Calculated properties

When Y2NiZn intermetallic [Amm2] is calculated with r²SCAN, the colour CIELAB (L*) is 80, the colour CIELAB (a*) is -1, the colour CIELAB (b*) is 2 and the colour CIELAB (C*) is 2. When CaAg2Ga3 intermetallic [P6/mmm] is calculated with r²SCAN, the colour CIELAB (L*) is 79, the colour CIELAB (a*) is 8, the colour CIELAB (b*) is -4 and the colour CIELAB (C*) is 9. When Sc8GeP3Te4 [R-3m] is calculated with r²SCAN, the colour CIELAB (L*) is 66, the colour CIELAB (a*) is 3, the colour CIELAB (b*) is 2 and the colour CIELAB (C*) is 3. We ran r²SCAN on BaMg11Au intermetallic [C2/m] and found that its colour CIELAB (L*) is 91, its colour CIELAB (a*) is 0.00, its colour CIELAB (b*) is 1 and its colour CIELAB (C*) is 1. We ran r²SCAN on the manganese cobalt arsenide MnCo2As [Fm-3m] and found that its colour CIELAB (L*) is 75, its colour CIELAB (a*) is -4, its colour CIELAB (b*) is -6 and its colour CIELAB (C*) is 8. When the strontium calcium tin nitride Sr6CaSn3N2 [Cmmm] is calculated with r²SCAN, the colour CIELAB (L*) is 68, the colour CIELAB (a*) is -2, the colour CIELAB (b*) is 1 and the colour CIELAB (C*) is 2. We ran r²SCAN on MgIr2Ga intermetallic [P4/mmm] and found that its colour CIELAB (L*) is 73, its colour CIELAB (a*) is -1, its colour CIELAB (b*) is 0.00 and its colour CIELAB (C*) is 1. We ran r²SCAN on CuAg2Ga8 intermetallic [Immm] and found that its colour CIELAB (L*) is 92, its colour CIELAB (a*) is 0.00, its colour CIELAB (b*) is 0.00 and its colour CIELAB (C*) is 0.00. When Ti8NiRh3 [P4/mmm] is calculated with r²SCAN, the colour CIELAB (L*) is 83, the colour CIELAB (a*) is -4, the colour CIELAB (b*) is 8 and the colour CIELAB (C*) is 8. When Mg5Rh2 intermetallic [P63/mmc] is calculated with r²SCAN, the colour CIELAB (L*) is 81, the colour CIELAB (a*) is 1, the colour CIELAB (b*) is 4 and the colour CIELAB (C*) is 4. When Ca2Ag3Al4Sn intermetallic [P-4m2] is calculated with r²SCAN, the colour CIELAB (L*) is 79, the colour CIELAB (a*) is 1, the colour CIELAB (b*) is -2 and the colour CIELAB (C*) is 2. When LaIr2Al3 [C2/m] is calculated with r²SCAN, the colour CIELAB (L*) is 79, the colour CIELAB (a*) is 2, the colour CIELAB (b*) is 7 and the colour CIELAB (C*) is 8.